Q: What does DFT-r2SCAN give for La$_3$Ni$_2$IrAl$_3$ (#189)?
A: The unit cell volume (9 atoms) is 184.1 Å³.

Q: What does r²SCAN+SOC give for Ag2B (P63/mmc)?
A: The unit cell volume (Z = 2) is 85.47 Å³ and the volume per atom is 14.24 Å³.

Task: estimate the MACE-MPA-0 (machine-learned potential) result for Nb$_4$TiC$_2$N$_3$ (#187).
Answer: unit cell volume (Z = 1) 110.8 Å³

Q: What does DFT-r2SCAN give for CaCuGa6 (P4/mmm)?
A: The unit cell volume is 146.1 Å³ and the number of atoms in the cell is 8.

Q: What does DFT-PBEsol give for Ir2ZnGa (I4/mmm)?
A: The unit cell volume is 108.0 Å³ and the number of atoms in the cell is 8.

Task: estimate the DFT-PBEsol result for MoCr (#65).
Answer: unit cell volume (4 atoms) 53.56 Å³

Q: What does DFT-r2SCAN give for Ag$_3$NbSe$_2$Te$_2$ (#35)?
A: The unit cell volume is 500.7 Å³ and the number of atoms in the cell is 16.

Q: What does r²SCAN+rVV10 give for tetra-auricupride (CuAu)?
A: The unit cell volume is 28.60 Å³ and the number of atoms in the cell is 2.

Q: What does DFT-r2SCAN give for BaPd$_2$Pb$_2$ (#129)?
A: The unit cell volume (Z = 2) is 262.3 Å³ and the volume per atom is 26.23 Å³.

Q: What does PET-MAD-S 1.6+D3(BJ) (machine-learned potential) give for CuAu-ordered GaAlN2 (P-4m2)?
A: The unit cell volume is 43.21 Å³ and the number of formula units Z is 1.

Task: estimate the DFT-r2SCAN result for ScSbO$_4$ (#65).
Answer: unit cell volume 142.3 Å³ and number of atoms in the cell 12

Task: estimate the rev-vdW-DF2 result for ReTe$_2$ (#2).
Answer: unit cell volume 310.4 Å³ and number of atoms in the cell 12

Q: What does rev-vdW-DF2 give for NbS2F2 (P-1)?
A: The unit cell volume is 167.0 Å³ and the number of formula units Z is 2.

Q: What does r²SCAN+rVV10 give for ZrTeI (Pmmn)?
A: The unit cell volume (Z = 2) is 190.9 Å³.

Q: What does DFT-r2SCAN give for Ga$_3$AlAsSb$_2$P (#6)?
A: The unit cell volume is 199.9 Å³ and the number of formula units Z is 1.

Task: estimate the DFT-r2SCAN result for Ti$_3$TaCoAl$_5$ (#99).
Answer: unit cell volume (10 atoms) 151.7 Å³

Q: What does r²SCAN+rVV10 give for Sb$_4$Te$_3$ (#166)?
A: The unit cell volume (hexagonal axes, 21 atoms) is 678.7 Å³.

Task: estimate the DFT-PBE result for Cu2ZnTiS4 (I-4).
Answer: unit cell volume (Z = 2) 308.4 Å³

Q: What does DFT-r2SCAN give for VPt$_8$ (#139)?
A: The unit cell volume is 269.6 Å³ and the number of formula units Z is 2.

Q: What does DFT-r2SCAN give for AuAl (#62)?
A: The unit cell volume (8 atoms) is 138.0 Å³.

Task: estimate the PET-OMAD-S (machine-learned potential) result for ZrCu$_2$Zn (#225).
Answer: unit cell volume (Z = 4) 229.5 Å³

Task: estimate the HSEsol+SOC result for CeNi (Pm-3m).
Answer: unit cell volume 37.14 Å³, number of atoms in the cell 2 and volume per atom 18.57 Å³

Q: What does DFT-r2SCAN give for CoCu$_2$Ga$_6$ (#71)?
A: The unit cell volume is 277.4 Å³, the number of formula units Z is 2 and the volume per atom is 15.41 Å³.

Q: What does r²SCAN+U give for tetragonal perovskite Bi$_2$ZnVO$_6$?
A: The unit cell volume is 133.7 Å³ and the number of atoms in the cell is 10.

Task: estimate the DFT-r2SCAN result for LaNi3B2 (P6/mmm).
Answer: unit cell volume 70.44 Å³ and number of formula units Z 1

Task: estimate the GFN1-xTB (tight binding) result for Bi2Te3 (R-3m).
Answer: unit cell volume (hexagonal axes) 453.4 Å³, number of atoms in the cell 15 and volume per atom 30.22 Å³

Task: estimate the r²SCAN+rVV10 result for SnSb$_4$Te$_7$ (#11).
Answer: unit cell volume (24 atoms) 817.4 Å³

Task: estimate the DFT-PBEsol result for SrGeF (#166).
Answer: unit cell volume (hexagonal axes) 367.3 Å³ and number of atoms in the cell 18

Task: estimate the DFT-r2SCAN result for KPt$_2$AgAu$_2$ (#65).
Answer: unit cell volume 247.3 Å³, number of atoms in the cell 12 and volume per atom 20.61 Å³

Q: What does SevenNet-l3i5 (machine-learned potential) give for NiPtAs4 (P21/c)?
A: The unit cell volume (Z = 2) is 209.2 Å³ and the volume per atom is 17.43 Å³.

Task: estimate the DFT-HSE06 result for MgZn$_2$Ge$_3$As$_6$ (#5).
Answer: unit cell volume (24 atoms) 561.2 Å³ and volume per atom 23.38 Å³

Q: What does MACE-MPA-0 (machine-learned potential) give for Sc$_4$Nb$_3$Se (#65)?
A: The unit cell volume (16 atoms) is 336.8 Å³ and the volume per atom is 21.05 Å³.